Calculated properties

[Meep, on r2SCAN+rVV10] MgBi2 (C2/m, monoclinic): contrast of the mask's dense lines = 93.1 %, mask's difference in best focus between two pitches = 16.9 nm
[DFT (PBEsol)] Ti2RuNiBi2 (I-42d, tetragonal): hole mass (harmonic mean over directions) = 0.717 m_e
[r2SCANh] Li2ZnSiSe4 (I-4, tetragonal): energy of formation = -1.0 eV per atom
[r2SCAN with HSE06 band edges] crystalline MoTaN2 on amorphous ZrO2 with 2 O/nm² between them (remark: a learned potential made the glass; doubtful): hole barrier = 4.026 eV
[r2SCAN meta-GGA] Li7RhO6 (R3, rhombohedral): net moment = 0.1 μB per atom
[HSE06 hybrid DFT] orthorhombic BVO, N substituting for O (N_O), Wyckoff 8d, x = 0.15, y = 0.31, z = 0.04: transition level above valence band (+3/+2) = 1.48 eV, transition level below conduction band (+3/+2) = 2.25 eV
[r2SCAN+U] Mg2HfVO6 (P1, triclinic): elastic constant (C11) = 323 GPa, elastic constant (C12) = 129 GPa, elastic constant (C13) = 106 GPa, elastic constant (C22) = 312 GPa, elastic constant (C23) = 113 GPa, elastic constant (C33) = 294 GPa
[HISS] Zn9Al2Ga (P-1, triclinic): calculated band gap = 0.0 eV
[DFT (PBEsol)] Fe5Ir (Cmmm, orthorhombic), pressure: 5 GPa: lattice constant a = 4.010 Å, lattice constant b = 8.583 Å, lattice constant c = 4.007 Å, density = 11.35 g/cm³, mean distance to the nearest neighbour = 2.440 Å, shortest distance from Ir to its first shell of neighbours = 2.484 Å
[B3PW91] RbHgF (P4/nmm, tetragonal): calculated band gap = 2.7 eV
[r2SCAN meta-GGA] Rb3Dy2HoO6 (C2/m, monoclinic) (remark: 4f levels left out): energy above hull = 2 meV/atom, density = 6.87 g/cm³
[r2SCAN meta-GGA] Cs2Cd2F7 (C2/m, monoclinic): energy of formation = -2.4 eV per atom
[r2SCAN+rVV10] FrPaZrTe5 (Pmma): electrons per atom (filled shells, Pa 6d) = 2.8, electrons per atom (filled shells, Pa 5f) = 1.8, band centre from the Fermi level (filled shells, Pa 5f) = -1.32 eV, electrons per atom (filled shells, Zr 4d) = 3.0, band centre from the Fermi level (filled shells, Zr 4d) = -2.79 eV, electrons per atom (filled shells, Te 5s) = 1.7
[PBEsol, at the ground state's structure] strontium lutetium oxide (Pnma, orthorhombic): estimated depth of Ce³⁺'s 5d level below the conduction band = 0.39 eV
[r2SCAN meta-GGA] KSr3(CO3)4 (R32, rhombohedral): mean Bader charge (K) = 0.89 e, mean Bader charge (Sr) = 1.71 e, mean Bader charge (C) = 2.39 e, mean Bader charge (O) = -1.30 e
[r2SCAN meta-GGA] Sc3GaO6 (Cmc21, orthorhombic): refractive indices for light polarised (along a) = 2.087, refractive indices for light polarised (along b) = 2.070, refractive indices for light polarised (along c) = 2.121
[r2SCAN+rVV10] calcium antimonide (P-3m1, trigonal), 300 K: frequency below which heat is carried in 100 nm grains (50%) = 46 cm-1, frequency below which heat is carried in 100 nm grains (90%) = 103 cm-1
[r2SCAN meta-GGA] SrAlSiH (P3m1, trigonal) (remark: signs depend on the cell's orientation): ions' part of the Pockels coefficient (r33) = 1.32 pm/V, ions' part of the Pockels coefficient (r51) = 0.92 pm/V, ions' part of the Pockels coefficient (r22) = 0.59 pm/V, ions' part of the Pockels coefficient (r13) = 1.13 pm/V
[HSE06+BSE] C4H3N3 (Pc, monoclinic), +4.5% uniaxial strain parallel to [001]: binding energy of the lowest direct exciton = 2.313 eV, energy of the lowest bright exciton = 3.780 eV, refractive index at 589 nm with excitons = 1.852
[r2SCAN meta-GGA] YRh2B (Cmcm, orthorhombic): colour CIELAB (L*) = 78, colour CIELAB (a*) = 0.00, colour CIELAB (b*) = 4, colour CIELAB (C*) = 4
[r2SCAN meta-GGA] Ag5ZnSn (P4/mmm, tetragonal): interband ε2 (0.5 eV) = 70, interband ε2 (0.75 eV) = 39, interband ε2 (1 eV) = 19, interband ε2 (1.25 eV) = 13, interband ε2 (1.5 eV) = 9.0, interband ε2 (2 eV) = 5.6
[r2SCAN with HSE06 band edges] Ca(N3)2 (Fddd), O on N's site, site 32h at 0.03 0.31 1.0, in equilibrium with the phases into which the crystal would decompose: formation energy with Fermi level in mid gap = 3.85 eV
[MS1] Ir4Co, (0001) thin film, roughly 11 Å in thickness, a {111} face of the cubic parent, outermost iridium substituted with platinum: work function = 5.7 eV
[r2SCAN+U] Cs2AgCeI6 (Fm-3m): net moment = 0.1 μB per atom
[r2SCAN meta-GGA] HfRh3B (Pm-3m, cubic): plasma frequency = 0.53 eV, rms Fermi velocity = 3.15 ×10⁵ m/s, resistivity times mean free path = 637 ×10⁻¹⁶ Ω m²
[r2SCAN meta-GGA] RhTaO4 (I41md) (remark: signs depend on the cell's orientation): ions' part of the Pockels coefficient (r13) = 0.05 pm/V, ions' part of the Pockels coefficient (r51) = -4.27 pm/V, ions' part of the Pockels coefficient (r33) = -3.24 pm/V
[r2SCAN meta-GGA] matlockite-type barium chloride fluoride (P4/nmm, tetragonal): energy above hull = 0.0 meV/atom, cohesive energy = 5.04 eV/atom, density = 4.53 g/cm³ [experiment: density = 4.51 g/cm³ (tetragonal, 291 K)]
[r2SCAN meta-GGA] Y2Ni2Ga (Cmmm): shear modulus = 39.9 GPa, Young's modulus = 104 GPa, Poisson ratio = 0.31, density = 6.40 g/cm³, hydrostatic bulk modulus = 89.8 GPa, universal anisotropy index = 0.55
[r2SCAN+rVV10] MoSbS4 (P63/mmc, hexagonal): net moment = 0.0 μB per atom
[r2SCAN meta-GGA] Na2Rh2ZrO6 (C2/m, monoclinic): hole mass (at 6° from the normal to the bc plane) = 5.0 m_e, hole mass (along b) = 7.4 m_e, hole mass (at 6° from c) = 8.8 m_e
[r2SCAN+rVV10] Rb3Dy2YS6 (C2/m, monoclinic) (remark: 4f levels left out): calculated band gap = 2.6 eV
[r2SCAN meta-GGA] LiNi12O13 (C2/m): density = 6.59 g/cm³, energy above competing phases = 10 meV/atom, cohesive energy = 4.85 eV/atom, states at Fermi level = 0.25 per eV per atom